Simulation summary

TiCu4(100) slab (I4/m), thickness t = 5.8 Å by DFT (LDA) (remark: doubtful: it includes the strain energy of another functional's geometry) -> surface formation energy 2.49 J/m²
Pt3Pb2Se2 (Cmcm), (130) surface, ending in Se (out of Pt2Se) over Pt, Pb, 2 Pt (out of Pt2Se) and Se by DFT-r2SCAN -> surface formation energy 0.40 J/m²